Crystal; Space group; Theory; Result
C6H7ClINO4; P-1; r²SCAN+rVV10; "field gradient Vzz (N) 1.80 ×10²¹ V/m²; field gradient's asymmetry (N) 0.30; quadrupole coupling size (N) 0.890 MHz; highest NQR line (N) 0.734 MHz; field gradient Vzz (I) 110 ×10²¹ V/m²; field gradient's asymmetry (I) 0.08"
C6H18MnN4Se3Sn; P-1, triclinic; r²SCAN+rVV10; "field gradient Vzz (Mn) 3.17 ×10²¹ V/m²; field gradient's asymmetry (Mn) 0.55; quadrupole coupling size (Mn) 25.3 MHz; highest NQR line (Mn) 7.21 MHz; field gradient Vzz (Sn) -11.0 ×10²¹ V/m²; field gradient's asymmetry (Sn) 0.96"
VIrB3; Cmcm; r2SCAN; "field gradient Vzz (V) 1.60 ×10²¹ V/m²; field gradient's asymmetry (V) 0.23; quadrupole coupling size (V) 2.02 MHz; highest NQR line (V) 0.430 MHz"
Cs3Tl2Br5Cl2; I4/mmm, tetragonal; r²SCAN+rVV10; "field gradient Vzz (Tl) 1.22 ×10²¹ V/m²; field gradient's asymmetry (Tl) 0.00; field gradient Vzz (Cl) 6.99 ×10²¹ V/m²; field gradient's asymmetry (Cl) 0.00; quadrupole coupling size (Cl) 13.8 MHz; highest NQR line (Cl) 6.90 MHz"
TlPdTe; C2/m, monoclinic; r²SCAN+rVV10; "field gradient Vzz (Tl) 11.2 ×10²¹ V/m²; field gradient's asymmetry (Tl) 0.72; field gradient Vzz (Te) -14.3 ×10²¹ V/m²; field gradient's asymmetry (Te) 0.88"
Y4CNS2; P-3m1; r2SCAN; "field gradient Vzz (S) 2.12 ×10²¹ V/m²; field gradient's asymmetry (S) 0.00; quadrupole coupling size (S) 3.56 MHz; highest NQR line (S) 1.78 MHz"
YCu6O8Cl; Fm-3m, cubic; r2SCAN; "field gradient Vzz (Cl) 0.43 ×10²¹ V/m²; field gradient's asymmetry (Cl) 0.89; quadrupole coupling size (Cl) 0.845 MHz; highest NQR line (Cl) 0.474 MHz; field gradient Vzz (O) -12.4 ×10²¹ V/m²; field gradient's asymmetry (O) 0.26"
TlHgPS4; P21/m; r²SCAN+rVV10; "field gradient Vzz (Tl) 3.04 ×10²¹ V/m²; field gradient Vzz (P) -1.70 ×10²¹ V/m²; field gradient's asymmetry (P) 0.10"
FeCuZn; I4mm, tetragonal; r2SCAN; "field gradient Vzz (Zn) -1.81 ×10²¹ V/m²; field gradient's asymmetry (Zn) 0.00; quadrupole coupling size (Zn) 5.34 MHz; highest NQR line (Zn) 1.60 MHz"
Li6NBr3; P21/c, monoclinic; r2SCAN; "field gradient Vzz (N) -0.86 ×10²¹ V/m²; field gradient's asymmetry (N) 0.70; quadrupole coupling size (N) 0.424 MHz; highest NQR line (N) 0.392 MHz"
Y2RuGa4Ge2; I4/mmm, tetragonal; r2SCAN; "field gradient Vzz (Y) -0.53 ×10²¹ V/m²; field gradient's asymmetry (Y) 0.00; field gradient Vzz (Ru) 0.91 ×10²¹ V/m²; field gradient's asymmetry (Ru) 0.00; quadrupole coupling size (Ru) 10.1 MHz; highest NQR line (Ru) 3.04 MHz"
TaVCoPt; Pmmm, orthorhombic; r2SCAN; "field gradient Vzz (V) -1.85 ×10²¹ V/m²; field gradient's asymmetry (V) 0.14"